Ni3Se4O10Cl2 (space group C2/m) / r2SCAN+U (remark: without LO-TO splitting) / highest phonon wavenumber at q = 0 (without LO–TO splitting) 868 cm-1